Calculated properties

We ran r²SCAN on Ac$_{2}$CuIrO$_{8}$ (space group P-1) and found that its magnetic moment per formula unit is 0.00 μB.

We ran OFR2 on MnNiGa (space group I4mm) and found that its magnetic moment per formula unit is 3.00 μB.

When CaCoSb$_{2}$ (space group P4/nmm) is calculated with PBEsol (remark: another spin order may be lower), the magnetic moment per formula unit is 0.56 μB.

We ran HSE06 on ZrTaCoSi2 (space group I-4m2) (remark: another spin order may be lower) and found that its magnetic moment per formula unit is 2.20 μB.

We ran r²SCAN+rVV10 on ThMnPO (space group P4/nmm) and found that its magnetic moment per formula unit is 0.00 μB.

When FeOCl (space group Pmmn) is calculated with r²SCAN (remark: not the ground state), the magnetic moment per formula unit is 5.00 μB.

We ran PBEsol+SOC on CoRh$_{2}$Pt (space group I-4m2) and found that its magnetic moment per formula unit is 2.35 μB.

When CaCuSb (space group P6$_{3}$/mmc) is calculated with r²SCAN+rVV10, the magnetic moment per formula unit is 0.00 μB.

We ran r²SCAN on Sc2RuIr (space group Fm-3m) and found that its magnetic moment per formula unit is 0.00 μB.

We ran LDA+U on H$_{4}$MnO$_{2}$Cl$_{2}$ (space group C2/m) (remark: not the ground state) and found that its magnetic moment per formula unit is 5.00 μB.

When Mn2NCl (space group P3m1) is calculated with PBE (remark: another spin order may be lower), the magnetic moment per formula unit is 2.77 μB.

We ran r²SCAN+rVV10 on SmBiPo (space group Pnma) (remark: 4f moments left out) and found that its magnetic moment per formula unit is 0.00 μB.

When CrCoRuAl (space group F-43m) is calculated with r²SCAN, the magnetic moment per formula unit is 0.00 μB.

When As$_{2}$FeAlSe$_{6}$ (space group R3m) is calculated with LDA (remark: another spin order may be lower), the magnetic moment per formula unit is 2.62 μB.

We ran r²SCAN on LaPt3Ga2 (space group P6/mmm) and found that its magnetic moment per formula unit is 0.00 μB.

When TmNi3Ga2 (space group P6/mmm) is calculated with r²SCAN (remark: 4f moments left out), the magnetic moment per formula unit is 0.00 μB.

When V$_{2}$CdBr$_{6}$ (space group C2/m) is calculated with rev-vdW-DF2 (remark: another spin order may be lower), the magnetic moment per formula unit is 6.00 μB.

We ran r²SCAN on Mn2CoGa (space group F-43m) (remark: doubtful: the run may have ended in a false, metastable or unconverged electronic or spin state) and found that its magnetic moment per formula unit is 8.00 μB.

When FeCo$_{8}$ (space group I4/mmm) is calculated with PBEsol, the magnetic moment per formula unit is 15.40 μB.

We ran HSE06 on W2MnRu (space group Fm-3m) (remark: another spin order may be lower) and found that its magnetic moment per formula unit is 1.84 μB.

When Co$_{3}$Cu$_{5}$ (space group P4/mmm) is calculated with HSE06, the magnetic moment per formula unit is 6.02 μB.

We ran r²SCAN on Sc$_{8}$Co$_{2}$In (space group Imm2) and found that its magnetic moment per formula unit is 0.00 μB.

We ran r²SCAN on La$_{3}$Cu$_{2}$Sn$_{3}$ (space group Cmcm) and found that its magnetic moment per formula unit is 0.00 μB.

We ran r²SCAN+U on Ca$_{2}$V$_{3}$O$_{8}$ (space group C2/m) (remark: the magnetic order is undecided) and found that its magnetic moment per formula unit is 3.00 μB.